Computed values

r²SCAN gives CsCrPuO6 (Imma) a unit cell volume (Z = 4) of 552.6 Å³ and a volume per atom of 15.35 Å³.
GFN1-xTB (tight binding) gives SnSi3C4 (P3m1) a unit cell volume of 94.01 Å³, a number of formula units Z of 1 and a volume per atom of 11.75 Å³.